DFT results

Within r2SCAN, orthorhombic SrPdAu$_2$Ge [Imm2] is found to have a shear modulus of 20.4 GPa, a Young's modulus of 56.8 GPa, a Poisson ratio of 0.39, a density of 10.4 g/cm³, a hydrostatic bulk modulus of 82.4 GPa and a universal anisotropy index of 0.55.
Within r2SCAN, HfRh3 [Pm-3m] is found to have a shear modulus of 126 GPa, a Young's modulus of 321 GPa, a Poisson ratio of 0.28, a density of 13.5 g/cm³, a hydrostatic bulk modulus of 240 GPa and a universal anisotropy index of 0.47.
Within r2SCAN, LaCu3Al4O12 [Im-3] is found to have a shear modulus of 146 GPa and a Young's modulus of 361 GPa.
Within r2SCAN, hexagonal Y$_3$CrAl$_3$Si$_2$ [P$\bar{6}$2m] is found to have a shear modulus of 72.4 GPa, a Young's modulus of 172 GPa, a Poisson ratio of 0.19, a density of 4.29 g/cm³, a hydrostatic bulk modulus of 90.8 GPa and a universal anisotropy index of 0.21.